Q: What does B1WC give for rhombohedral InBPSb (R3m) (-0.5% uniaxial strain along [0001])?
A: The calculated minimum direct band gap is 1.405 eV.

Task: estimate the r²SCAN+U result for cubic radium cobalt molybdenum oxide Ra2CoMoO6 (Fm-3m).
Answer: n(Co 3d) per atom summed over filled states 7.2, band center ε_3d − E_VBM of occupied Co states -2.72 eV, n(Mo 4d) per atom summed over filled states 3.4, band center ε_4d − E_VBM of occupied Mo states -4.03 eV, n(O 2p) per atom summed over filled states 5.1 and band center ε_2p − E_VBM of occupied O states -2.14 eV

Task: estimate the r2SCAN meta-GGA result for tetragonal magnesium gallium aluminum sulfide MgGaAlS4 (I-4).
Answer: hole eff. mass (ab plane) 3.5 m0 and effective mass of holes in the c direction 3.4 m0

Task: estimate the r²SCAN+rVV10 result for RaThAs2 (R-3m).
Answer: n(Th 6d) per atom summed over filled states 2.4, n(Th 5f) per atom summed over filled states 0.5, band center ε_5f − E_VBM of occupied Th states -0.76 eV, n(As 4s) per atom summed over filled states 1.6, band center ε_4s − E_VBM of occupied As states -9.15 eV and n(As 4p) per atom summed over filled states 4.2

Task: estimate the r²SCAN+U result for monoclinic CaVP2O7 (P21/c).
Answer: effective hole mass along a direction tilted 10° from the normal to the a–b plane 43 m0

Task: estimate the r2SCAN meta-GGA result for cubic Ti3PS3 (I4132).
Answer: mean Bader atomic volume of titanium 9.3 Å³, mean Bader atomic volume of phosphorus 20.6 Å³ and mean Bader atomic volume of sulfur 23.7 Å³

Task: estimate the r²SCAN with HSE06 band edges result for W on Ge's site in diamond-cubic Ge (Fd-3m) (remark: further charges may be stable).
Answer: (0/-) thermodynamic transition level above the valence band edge 0.64 eV and (0/-) thermodynamic transition level below the conduction band edge 0.13 eV

Task: estimate the HSE06 hybrid DFT result for N in place of Ge or Si at the interface of Si on Si0.75Ge0.25(001) (1.66×10¹⁴ per cm²) (remark: another sort of site lies lower; the alloy is an ordered stand-in; a nearly equal site gives another shift).
Answer: segregation energy E_seg from the Si0.75Ge0.25 interior -0.02 eV, segregation energy relative to bulk silicon -0.12 eV, E(solute in Si) − E(solute in Si0.75Ge0.25) 0.11 eV and change in the band-edge discontinuities (silicon minus Si0.75Ge0.25) -0.05 eV

Task: estimate the r²SCAN+U+rVV10 result for KCuCoBr5 (C2/c).
Answer: electron DOS effective mass 10 m0, effective density of states in the conduction band at 300 K 8.4e+20 per cm³, E(next same-spin CB) − E(lowest CB) 0.00 eV, hole effective mass 11 m0, hole DOS effective mass 9.0 m0 and N_V (300 K) 6.8e+20 per cm³

Q: What does PET-OMAD-S (machine-learned potential) give for rhombohedral ordered InP0.2As0.8 (R-3m)?
A: The Voigt–Reuss–Hill shear modulus is 27.12 GPa, the Young's modulus (Voigt–Reuss–Hill average) is 71.79 GPa, the elastic stiffness c11 is 101.7 GPa, the elastic stiffness c12 is 41.82 GPa, the elastic stiffness c13 is 58.85 GPa and the elastic stiffness c33 is 87.33 GPa.

Task: estimate the r²SCAN+U result for trigonal lanthanum uranium titanium oxide LaUTiO6 (P-31c).
Answer: magnetic moment 0.11 μB/atom

Task: estimate the r2SCAN meta-GGA result for LiRuO3 (C2/m).
Answer: largest local moment 1.43 μB, magnetization 0.00 T and energy advantage of parallel spin alignment over the best alternative arrangement -143 meV per magnetic atom

Q: What does rVV10 give for monoclinic AgPCO (P21/m)?
A: The incompressibility is 15 GPa.

Task: estimate the r2SCAN meta-GGA result for tetragonal V5Mo2Ir intermetallic (I4/mmm).
Answer: plasma energy 5.07 eV, RMS Fermi velocity 5.37 ×10⁵ m/s, ρ_0λ product 11.1 ×10⁻¹⁶ Ω m², lowest plasma frequency ω_p 4.96 eV, largest principal value of ω_p 5.12 eV and ρ_0λ along the best axis 10.9 ×10⁻¹⁶ Ω m²

Q: What does r²SCAN+rVV10 give for triclinic Zr2Te4O11Cl2 (P-1)?
A: The n(Cl 3p) per atom summed over filled states is 5.6, the band center ε_3p − E_VBM of occupied Cl states is -1.17 eV, the n(O 2p) per atom summed over filled states is 5.0 and the band center ε_2p − E_VBM of occupied O states is -2.66 eV.

Q: What does r2SCAN meta-GGA give for monoclinic Cs2Mg2Zn6As3P3 (C2)?
A: The mean interatomic distance between arsenic and its 4 nearest neighbouring atoms is 2.557 Å and the mean interatomic distance between phosphorus and its 4 nearest neighbouring atoms is 2.480 Å.

Task: estimate the PET-OMat-S (machine-learned potential) result for hexagonal ordered Cs2.5K0.5Sb (P-6m2).
Answer: average volume per atom 55.4 Å^3/atom

Q: What does r²SCAN+rVV10 give for Lu6MoSb2 (P-62m)?
A: The ε″ (interband, 3 eV) is 10 and the ε″ (interband, 5 eV) is 9.0.

Q: What does r²SCAN + SOC give for hole carriers in monoclinic KInP2S7 (C2)?
A: The Seebeck coefficient at 300 K and a carrier concentration of 1e+18 cm⁻³ is 646 μV K⁻¹, the Seebeck coefficient at 300 K and a carrier concentration of 1e+19 cm⁻³ is 448 μV K⁻¹, the Seebeck coefficient at 300 K and a carrier concentration of 1e+20 cm⁻³ is 254 μV K⁻¹ and the Seebeck coefficient at 300 K and a carrier concentration of 1e+21 cm⁻³ is 78 μV K⁻¹.

Task: estimate the rev-vdW-DF2 result for monoclinic lutetium indium chloride LuInCl6 (C2/c).
Answer: Lu-site bond length averaged over the 6 nearest neighbours 2.591 Å

Q: What does r2SCAN meta-GGA give for a zinc substitutional on copper (site 1 of 3) in orthorhombic Cu5In intermetallic (Cmmm) (1 in 30)?
A: The density of states N(E) averaged over approximately E_F ± 0.4 eV is 0.293 states/eV per atom.

Task: estimate the r²SCAN+U result for orthorhombic Cr(Se2O5)(HSeO3) (Pnma).
Answer: average volume per atom 14.6 Å^3/atom

Q: What does PET-OMAD-S+D3(BJ) (machine-learned potential) give for AuAlI4 (I-4)?
A: The lowest zone-centre optic mode frequency (negative when imaginary) is 31.68 1/cm.

Task: estimate the r2SCAN meta-GGA result for hexagonal calcium copper arsenide CaCuAs (P63/mmc).
Answer: enthalpy of formation -0.95 eV atom⁻¹